Mo3Se3S2Te (space group Cm) / rev-vdW-DF2 / average volume per atom: 20.3 Å3/atom
MnS6F2 (space group C2/m), (010) plane strained biaxially by -3.6% / r²SCAN+rVV10 / largest local magnetic moment (spin contribution): 4.526 μB / strain energy: 15.57 meV atom⁻¹ / direction-averaged in-plane stress σ_ip (positive for tension): -3.748 GPa
YRh2(111) deposited on CaMg2N2(0001) / r²SCAN+rVV10 / shortest distance across the interface: 2.12 angstrom / interfacial dipole energy: 0.228 eV
2H-YCuO2 (space group P63/mmc) / r2SCAN meta-GGA / shear modulus G: 36 GPa / modulus of elasticity: 100 GPa
Ni2Rh (space group Cmcm) / r2SCAN meta-GGA / ε_1 at 633 nm: -16 / imaginary part of the dielectric function at 633 nm: 30
Mg2PN3 (space group Cmc21) / r2SCAN meta-GGA / 3p orbital population per P atom (occupied states): 1.3 / mean energy of the filled phosphorus 3p states measured from the valence band edge: -6.03 eV / 2p orbital population per N atom (occupied states): 4.7 / mean energy of the filled nitrogen 2p states measured from the valence band edge: -3.10 eV
Mg2CuGaSe4 (space group I-42m), ε_[110] = +0.8%, uniaxial / r2SCAN meta-GGA / lowest optical-branch frequency at the BZ center (negative for an imaginary mode): 67.69 cm-1 / mean clamped-ion dielectric constant: 6.138 / long-wavelength refractive index n_∞ averaged over polarisation directions: 2.478
HfCuZn4 (space group P6/mmm) / GGA-PBEsol / lowest optical-branch frequency at the BZ center (negative for an imaginary mode): 64.63 cm-1
Zr3Cu2Zn7 (space group R-3m) / r2SCAN meta-GGA (remark: metallic, and in good metals electrons carry most of the heat) / ratio of bulk modulus to shear modulus: 2.06 / longitudinal elastic wave velocity (v_l): 5.13 km s⁻¹ / shear-wave speed c_s: 2.78 km s⁻¹ / Debye-averaged speed of sound: 3.11 km s⁻¹ / Θ_D: 371 K / minimum lattice thermal conductivity: 0.96 W m⁻¹ K⁻¹
Ba2CoB6O12 (space group R-3) / r²SCAN+U / magnetisation μ_0M: 0.15 T
OsSe2 (space group Pa-3) / r2SCAN meta-GGA / mean Bader effective charge Q_B of Os: 0.40 e / mean Bader effective charge Q_B of Se: -0.20 e
ordered Ba0.5Ca0.5Zn (space group P4/mmm) / r2SCAN meta-GGA / E_form: -0.18 eV per atom